Calculated properties

- Sc<sub>2</sub>PdCuIn<sub>4</sub> intermetallic (#38): DFT (r2SCAN) interband ε2 (3 eV) 20, interband ε2 (5 eV) 8.0